Computed values

## rhombohedral Ba2Mg(BO3)2 in R-3m, H_i center, growth conditions most conducive to defect formation
r2SCAN with HSE06 band edges results
midgap formation energy: 2.18 eV

## monoclinic Tc3Se4I in P21/c, O_I center, growth conditions most conducive to defect formation
r2SCAN+rVV10 with HSE06 band edges results
midgap formation energy: 1.95 eV

## orthorhombic dilanthanum trisulfide in Pnma, Li_i center, growth conditions most conducive to defect formation
r2SCAN+rVV10 with HSE06 band edges results
remark: Its formation energy is below zero at every Fermi level, so either the crystal takes up this defect in bulk, or a competing phase that would limit it isn't listed
midgap formation energy: -1.24 eV

## rhombohedral caesium hexafluoroantimonate in R-3, O_F center, growth conditions most conducive to defect formation
r2SCAN with HSE06 band edges results
midgap formation energy: 2.01 eV

## tetragonal CaAl2Te4 in P4/nbm, H_i center, growth conditions most conducive to defect formation
r2SCAN+rVV10 with HSE06 band edges results
midgap formation energy: 1.88 eV

## monoclinic RbAg3S2 in C2/m, Cd_Ag center, 4i site at (0.4, 0, 0.35), under the growth conditions most favorable for the defect
r2SCAN with HSE06 band edges results
midgap formation energy: 0.38 eV

## orthorhombic K2LiAlP2 in Ibam, C_P center, growth conditions most conducive to defect formation
r2SCAN with HSE06 band edges results
midgap formation energy: 2.10 eV

## stannite copper zinc tin selenide, Cu_Zn center, growth conditions most conducive to defect formation
r2SCAN with HSE06 band edges results
midgap formation energy: 0.26 eV

## tetragonal SrTiN2 in P4/nmm, Ti_Sr center, growth conditions most conducive to defect formation
r2SCAN with HSE06 band edges results
remark: further charges may be stable
midgap formation energy: 1.53 eV

## diamond (carbon), Al_C center, growth conditions most conducive to defect formation
r2SCAN with HSE06 band edges results
midgap formation energy: 6.79 eV

## BaCa2Si3O9 in P-1, F on O's site, site 2i at 0.4 0.11 0.23, in the growth that favours it most
r2SCAN with HSE06 band edges results
midgap formation energy: 0.53 eV

## trigonal LaPdSbO6 in P312, Pr_La center, chemical potentials set by the host's decomposition products
r2SCAN with HSE06 band edges results
midgap formation energy: 0.09 eV

## clinoenstatite (magnesium metasilicate) in P21/c, F_O center, 4e position (0.39, 0.22, 0.51), grown under conditions most conducive to this defect
r2SCAN with HSE06 band edges results
midgap formation energy: 1.53 eV

## MgZnSe2 in Cm, Zn vacancy, site 2a at 0.75 0 0.25, in the growth that favours it most
r2SCAN+rVV10 with HSE06 band edges results
midgap formation energy: 1.51 eV

## orthorhombic ErCuS2 in Pnma, F_S center, Wyckoff position 4c at (0.3, 0.25, 0.26), growth conditions giving the defect its lowest formation energy
r2SCAN with HSE06 band edges results
midgap formation energy: 1.57 eV

## monoclinic Cu2ZrTe3 in C2/m, Cu_Zr center, growth conditions most conducive to defect formation
r2SCAN+rVV10 with HSE06 band edges results
remark: further charges may be stable
midgap formation energy: 1.08 eV

## Ba2Y2O5 in C2/m, O vacancy, site 2a at 0 0 0, in the growth that favours it most
r2SCAN with HSE06 band edges results
remark: further charges may be stable
midgap formation energy: -1.24 eV

## Ca3ZrSi2O9 in P21/c, O vacancy, site 4e at 0.34 0.61 0.02, in the growth that favours it most
r2SCAN with HSE06 band edges results
midgap formation energy: 0.23 eV

## orthorhombic LaTa3O9 in Pnma, V_Ta center, Wyckoff position 4a at (0, 0, 0), chemical potentials most favourable to the defect
r2SCAN with HSE06 band edges results
midgap formation energy: 4.79 eV

## monoclinic Cs3Pr2PmS6 in C2/m, Zr_Pm center, growth conditions most conducive to defect formation
r2SCAN+rVV10 with HSE06 band edges results
remark: further charges may be stable
midgap formation energy: -0.46 eV

## KCa4(BO3)3 in Ama2, La on Ca's site, site 4a at 0 0 0.47, in the growth that favours it most
r2SCAN with HSE06 band edges results
remark: further charges may be stable
midgap formation energy: -0.71 eV

## pyrochlore lutetium stannate, O_i center, growth conditions most conducive to defect formation
r2SCAN with HSE06 band edges results
remark: further charges may be stable
midgap formation energy: 1.97 eV

## monoclinic C2H5NaO6P2Zn in P21/c, S_O center, defect on 4e at 0.43, 0.08, 0.14, at the chemical potentials of the phases the host would decompose to
r2SCAN+rVV10 with HSE06 band edges results
midgap formation energy: 0.94 eV

## 3C-carborundum in F-43m, Si_C center, growth conditions most conducive to defect formation
r2SCAN with HSE06 band edges results
midgap formation energy: 3.71 eV